| Compound | Symmetry | System | experimental value | Theory | Result |
|---|---|---|---|---|---|
| WC-type ruthenium monoboride (RuB) | - | -1% biaxial strain in the (10-10) plane | - | PBEsol+DMFT | Sommerfeld parameter γ 1.368 mJ/(mol K²) |
| VNiO₄ | C2/m, No. 12 | - | - | r²SCAN+U | energy above the convex hull 125 meV/atom; DOS at the Fermi level 0.17 per eV per atom; Sommerfeld parameter γ from the bare DOS at E_F 2.40 mJ/(mol K²); density 4.32 g/cc |
| Mo₃NbS₇Se | Cm, No. 8 | - | - | PBEsol+DMFT | Sommerfeld parameter γ 7.07 mJ/(mol K²) |
| HfTa2V3C6 | P4/mmm | - | - | PBEsol+DMFT | Sommerfeld parameter γ 17.81 mJ/(mol K²) |
| RhCaSr₃O₆ | R-3c, No. 167 | - | - | r2SCAN | vibrational entropy at 50 K 14 J/(mol K); vibrational entropy at 100 K 62 J/(mol K); vibrational entropy at 200 K 164 J/(mol K); vibrational entropy at 298 K 249 J/(mol K); vibrational entropy at 600 K 422 J/(mol K); vibrational entropy at 1000 K 559 J/(mol K) |
| Np₃AgRb₄O₁₂ | Im-3m, No. 229 | - | - | r²SCAN+U | energy above the convex hull 17 meV/atom; DOS at the Fermi level 0.16 per eV per atom; Sommerfeld parameter γ from the bare DOS at E_F 7.6 mJ/(mol K²); density 7.03 g/cc; N(E_F) including spin-orbit coupling 0.19 per eV per atom |
| NbTl₃Se₄ | I-43m, No. 217 | - | - | r²SCAN+rVV10 | isochoric heat capacity C_V at T = 50 K 124.0 J/(mol K); isochoric heat capacity C_V at T = 100 K 162.4 J/(mol K); isochoric heat capacity C_V at T = 200 K 185.6 J/(mol K); isochoric heat capacity C_V at T = 298 K 192.8 J/(mol K); isochoric heat capacity C_V at T = 600 K 197.6 J/(mol K); isochoric heat capacity C_V at T = 1000 K 199.2 J/(mol K) |
| Co(O2)F4 | P-1 | - | - | r²SCAN+U+rVV10 | energy above the convex hull 0.0 meV/atom; DOS at the Fermi level 0.19 per eV per atom; Sommerfeld parameter γ from the bare DOS at E_F 3.22 mJ/(mol K²); density 3.22 g/cc |
| Rh₂SrB₂ | Fddd, No. 70 | - | - | r2SCAN | vibrational entropy at 50 K 8.5 J/(mol K); vibrational entropy at 100 K 33.5 J/(mol K); vibrational entropy at 200 K 82.0 J/(mol K); vibrational entropy at 298 K 119.5 J/(mol K); vibrational entropy at 600 K 197.5 J/(mol K); vibrational entropy at 1000 K 259.0 J/(mol K) |
| TiPd2Sn | I4/mmm | - | - | PBEsol+DMFT | Sommerfeld parameter γ 5.640 mJ/(mol K²) |
| PtNi | Amm2, No. 38 | +0.5% uniaxial strain along [001] | unstrained Pt0.5Ni0.5 (alloy, disordered fcc, Fm-3m): Sommerfeld coefficient 12.81 mJ/(mol K²) (polycrystal, disordered, low-temperature specific heat) | PBEsol+DMFT | Sommerfeld parameter γ 22.44 mJ/(mol K²) |
| BiNi₂Te | P-6m2, No. 187 | - | - | r2SCAN | energy above the convex hull 34 meV/atom; cohesive energy (E_coh) 3.55 eV per atom; DOS at the Fermi level 0.63 per eV per atom; Sommerfeld parameter γ from the bare DOS at E_F 6.00 mJ/(mol K²); density 10.07 g/cc; formation energy with SOC -0.051 eV per atom |
| Ga₄Ca₃O₉ | Cmm2, No. 35 | - | - | r2SCAN | vibrational entropy at 50 K 19 J/(mol K); vibrational entropy at 100 K 80 J/(mol K); vibrational entropy at 200 K 213 J/(mol K); vibrational entropy at 298 K 323 J/(mol K); vibrational entropy at 600 K 563 J/(mol K); vibrational entropy at 1000 K 757 J/(mol K) |
| CoBF₅ | C2/c, No. 15 | - | - | r²SCAN+U | isochoric heat capacity C_V at T = 50 K 31.5 J/(mol K); isochoric heat capacity C_V at T = 100 K 64.4 J/(mol K); isochoric heat capacity C_V at T = 200 K 103.6 J/(mol K); isochoric heat capacity C_V at T = 298 K 126.0 J/(mol K); isochoric heat capacity C_V at T = 600 K 156.1 J/(mol K); isochoric heat capacity C_V at T = 1000 K 167.3 J/(mol K) |
| Al₄Ag₂La | Cmmm, No. 65 | - | - | r2SCAN | energy above the convex hull 112 meV/atom; cohesive energy (E_coh) 3.68 eV per atom; DOS at the Fermi level 0.44 per eV per atom; Sommerfeld parameter γ from the bare DOS at E_F 7.35 mJ/(mol K²); density 5.48 g/cc |
| NiHfSi | Pnma, No. 62 | - | - | r²SCAN, harmonic | first phonon bandgap edge ratio f_upper/f_lower from r2SCAN (1 when no gap exists) 1.49; r2SCAN ZPE 42.0 meV/atom; lattice vibrational entropy (r2SCAN, T = 298 K) 82.2 J/(mol K) |
| KTiTe2 | R3m | - | - | PBEsol+DMFT | Sommerfeld parameter γ 26.836 mJ/(mol K²) |
| BaLaSi4N7 | P63mc | - | - | r2SCAN | isochoric heat capacity C_V at T = 50 K 32 J/(mol K); isochoric heat capacity C_V at T = 100 K 81 J/(mol K); isochoric heat capacity C_V at T = 200 K 156 J/(mol K); isochoric heat capacity C_V at T = 298 K 209 J/(mol K); isochoric heat capacity C_V at T = 600 K 282 J/(mol K); isochoric heat capacity C_V at T = 1000 K 308 J/(mol K) |
| Sr3BCNCl2 | Pnma | - | - | r2SCAN | isochoric heat capacity C_V at T = 50 K 50.4 J/(mol K); isochoric heat capacity C_V at T = 100 K 106.4 J/(mol K); isochoric heat capacity C_V at T = 200 K 149.6 J/(mol K); isochoric heat capacity C_V at T = 298 K 166.4 J/(mol K); isochoric heat capacity C_V at T = 600 K 185.6 J/(mol K); isochoric heat capacity C_V at T = 1000 K 193.6 J/(mol K) |
| HfY₄As₅ | I4/m, No. 87 | - | - | r2SCAN | energy above the convex hull 14 meV/atom; cohesive energy (E_coh) 5.39 eV per atom; DOS at the Fermi level 0.20 per eV per atom; Sommerfeld parameter γ from the bare DOS at E_F 4.6 mJ/(mol K²); density 6.44 g/cc; formation energy with SOC -1.669 eV per atom |
| Zn₃TiSc₂ | Cmmm, No. 65 | - | - | PBEsol+DMFT | Sommerfeld parameter γ 23.592 mJ/(mol K²) |
| In₈Au₂Pd₃ | Cmmm, No. 65 | - | - | r2SCAN | energy above the convex hull 38 meV/atom; cohesive energy (E_coh) 3.36 eV per atom; DOS at the Fermi level 0.32 per eV per atom; Sommerfeld parameter γ from the bare DOS at E_F 9.9 mJ/(mol K²); density 9.80 g/cc; formation energy with SOC -0.419 eV per atom |
| Co₃Ge₇ | Im-3m, No. 229 | - | - | r2SCAN | energy above the convex hull 102 meV/atom; cohesive energy (E_coh) 4.09 eV per atom; DOS at the Fermi level 0.17 per eV per atom; Sommerfeld parameter γ from the bare DOS at E_F 4.1 mJ/(mol K²); density 7.90 g/cc |
| CuBaGe | P-6m2, No. 187 | - | - | r2SCAN | energy above the convex hull 67 meV/atom; cohesive energy (E_coh) 3.68 eV per atom; DOS at the Fermi level 0.70 per eV per atom; Sommerfeld parameter γ from the bare DOS at E_F 4.92 mJ/(mol K²); density 5.83 g/cc |
| MgBa₅ | Cmmm, No. 65 | - | - | r2SCAN | energy above the convex hull 42 meV/atom; cohesive energy (E_coh) 1.96 eV per atom; DOS at the Fermi level 0.84 per eV per atom; Sommerfeld parameter γ from the bare DOS at E_F 11.94 mJ/(mol K²); density 3.50 g/cc |
| CaRh2O6 | P-31m | - | - | PBEsol+DMFT | Sommerfeld parameter γ 44.343 mJ/(mol K²) |
| VW₃ | Fm-3m, No. 225 | - | - | PBEsol+DMFT | Sommerfeld parameter γ 4.428 mJ/(mol K²) |
| Sc₃AsS₂ | Immm, No. 71 | - | - | r2SCAN | energy above the convex hull 7 meV/atom; cohesive energy (E_coh) 5.43 eV per atom; DOS at the Fermi level 0.46 per eV per atom; Sommerfeld parameter γ from the bare DOS at E_F 6.54 mJ/(mol K²); density 4.07 g/cc |
| AlCa₃O | Pm-3m, No. 221 | - | - | PBEsol | softest optical mode frequency at q = 0 (negative if unstable) 147.3 cm-1; coefficient of linear expansion at 300 K averaged over the three principal axes 15.14 ppm/K; Grüneisen parameter at 300 K 1.403; isobaric heat capacity C_p at T = 300 K 119.40 J/(mol K); S at 298.15 K 148.15 J/(mol K) |
| Nb₂TaSi₃C₆ | P3m1, No. 156 | - | - | PBEsol+DMFT | Sommerfeld parameter γ 9.42 mJ/(mol K²) |
| HfTiRh2 | P4/mmm | - | - | r2SCAN | energy above the convex hull 82 meV/atom; cohesive energy (E_coh) 6.29 eV per atom; DOS at the Fermi level 1.15 per eV per atom; Sommerfeld parameter γ from the bare DOS at E_F 10.84 mJ/(mol K²); density 11.22 g/cc; formation energy with SOC -0.814 eV per atom |
| TiCrB4 | Immm | - | - | r2SCAN | energy above the convex hull 23 meV/atom; cohesive energy (E_coh) 6.20 eV per atom; DOS at the Fermi level 0.19 per eV per atom; Sommerfeld parameter γ from the bare DOS at E_F 2.70 mJ/(mol K²); density 4.85 g/cc |